When TlSr2LaS4 (P2/m) is calculated with r2SCAN+rVV10, the distance to the next valence band is 1.20 eV.

We ran r2SCAN on monoclinic La3CuO6 (#10) (at 600 K) and found that its lattice thermal conductivity within one 100 nm grain (a) is 2.5 W/(m K), its lattice thermal conductivity within one 100 nm grain (b) is 2.7 W/(m K) and its lattice thermal conductivity within one 100 nm grain (c) is 2.3 W/(m K).

We ran r2SCAN+rVV10 on orthorhombic vanadium pentoxide (#62) and found that its elastic constant (C11) is 109 GPa, its elastic constant (C12) is 53.9 GPa, its elastic constant (C13) is 16.3 GPa, its elastic constant (C22) is 217 GPa, its elastic constant (C23) is 24.9 GPa and its elastic constant (C33) is 53.7 GPa.

When hexagonal Ti2TaAlC2 (#194) is calculated with r2SCAN, the volume is 12.9 Å³ per atom.

We ran r2SCAN on triclinic Lu2Zr2O7 (#2) (no spin) and found that its formation energy is -3.72 eV per atom.

We ran r2SCAN+rVV10 on orthorhombic La4FeSb2Se10 (#57) (remark: in its own antiferromagnetic order) and found that its net magnetic moment is 0.00 μB per atom.

When tetragonal ZrTiPd (#107) is calculated with r2SCAN, the plasma frequency is 4.14 eV, the rms Fermi velocity is 3.89 ×10⁵ m/s, the resistivity times mean free path is 12.4 ×10⁻¹⁶ Ω m², the lowest plasma frequency is 3.79 eV, the highest plasma frequency is 4.31 eV and the resistivity times mean free path along best axis is 11.8 ×10⁻¹⁶ Ω m².

When CB electrons in tetragonal LaBiO4 (#88) is calculated with r2SCAN+SOC, the highest power factor over relaxation time (300 K) is 2.7 ×10¹⁰ W/(m K² s), the highest power factor over relaxation time (600 K) is 7.3 ×10¹⁰ W/(m K² s) and the highest power factor over relaxation time (900 K) is 13 ×10¹⁰ W/(m K² s).

When triclinic C14H14CdN2O5 (#2) is calculated with r2SCAN+rVV10, the volume is 9.4 Å³ per atom.

We ran PBEsol+SOC on hexagonal SrYPt2As2 (#194) and found that its resistivity at 300 K is 39.0 μΩ cm.

We ran r2SCAN on orthorhombic Nd4GeO8 (#62) and found that its hole mass (along c) is 0.85 m_e and its hole mass (along b) is 7.6 m_e.

We ran r2SCAN on Pt2NiSn (P4/mmm) and found that its electrons per atom (filled shells, Pt 5d) is 9.1, its band centre from the Fermi level (filled shells, Pt 5d) is -3.72 eV, its electrons per atom (filled shells, Ni 3d) is 8.9, its band centre from the Fermi level (filled shells, Ni 3d) is -1.56 eV, its electrons per atom (filled shells, Sn 5s) is 1.4 and its band centre from the Fermi level (filled shells, Sn 5s) is -8.45 eV.

We ran WC on rhombohedral SnGe5Si2 (#160) and found that its formation energy is 0.05 eV per atom.

We ran r2SCAN on monoclinic V4CrAl (#10) and found that its formation energy is -0.06 eV per atom.

We ran r2SCAN+U+rVV10 shifted to the HSE06 gap on orthorhombic TiOI (#59) and found that its refractive index at long wavelengths is 2.24, its electronic permittivity is 5.01, its refractive index at 589 nm is 2.39, its birefringence at long wavelengths is 0.117, its birefringence at 589 nm is 0.118 and its onset of direct absorption at 1 per μm is 2.52 eV.

When the (1 0 0) surface of tetragonal Ba2Pd (#123) is calculated with PBEsol, the surface energy is 0.54 J/m².

We ran r2SCAN on tetragonal TiTa7 (#123) (-1% uniaxial strain along [001]) and found that its lattice constant a is 4.694 Å, its lattice constant c is 6.513 Å, its density is 15.21 g/cm³, its mean distance to the nearest neighbour is 2.854 Å, its shortest distance from Ti to its first shell of neighbours is 2.862 Å and its longest distance from Ti to its first shell of neighbours is 2.862 Å.

We ran r2SCAN on tetragonal CaCrMnP2 (#119) and found that its elastic constant (C11) is 151 GPa, its elastic constant (C12) is 20.1 GPa, its elastic constant (C13) is 34.8 GPa, its elastic constant (C33) is 67.0 GPa, its elastic constant (C44) is 21.6 GPa and its elastic constant (C66) is 43.4 GPa.

We ran r2SCAN on C6H6CdCl2N4 (P21/c) and found that its r2SCAN gap without the coupling is 3.46 eV.

When cubic TaRhCoZn (#216) (+2.4% biaxial strain in the (110) plane) is calculated with PBEsol, the orbital moment of the most magnetic element is 0.019 μB, the energy relative to the unstrained cell is 13.59 meV/atom and the mean in-plane stress, positive in tension is 6.379 GPa.

When W3Mo (P4/mmm) is calculated with PBEsol+SOC, the highest phonon energy is 33 meV.

We ran r2SCAN on PrScSi (I4/mmm) and found that its net moment without 4f moments is 1 μB per formula unit, its magnetisation without 4f moments is 0.16 T and its spin polarisation at Fermi level percent without 4f moments is 47.

We ran r2SCAN+rVV10 on monoclinic C4H10N4O6 (#14) and found that its mean Bader basin volume (C) is 4.0 Å³, its mean Bader basin volume (H) is 2.5 Å³, its mean Bader basin volume (O) is 15.5 Å³ and its mean Bader basin volume (N) is 16.4 Å³.

When tetragonal BaZnAlSi2 (#119) is calculated with r2SCAN, the colour CIELAB (L*) is 79, the colour CIELAB (a*) is -1, the colour CIELAB (b*) is -1 and the colour CIELAB (C*) is 1.